| compound | space group | method | remark | result |
|---|---|---|---|---|
| O1 Zn1 | P3m1, No. 156 | r2SCAN | signs depend on the cell's orientation | piezoelectric polarisation per unit strain, e15 0.50 C/m2; piezoelectric polarisation per unit strain, e22 0.43 C/m2; piezoelectric polarisation per unit strain, e31 0.55 C/m2; piezoelectric polarisation per unit strain, e33 -1.10 C/m2 |
| In2 Ni2 O5 | P-3m1, No. 164 | r²SCAN+U | - | volume 12 Å³/atom |